First-principles data

1. Pd2Ag3Au4 (C2/m): DFT (r2SCAN) unscreened Drude plasma frequency ħω_p 6.56 eV, minimum unscreened plasma energy over polarizations 6.41 eV, Q$_{LSP}$ (−ε′/ε″) at 633 nm 0.59, absorptance averaged over the solar spectrum in the opaque limit 31 %, daylight transmittance of a 10 nm film 35 %, hyperbolic bandwidth 0.00 eV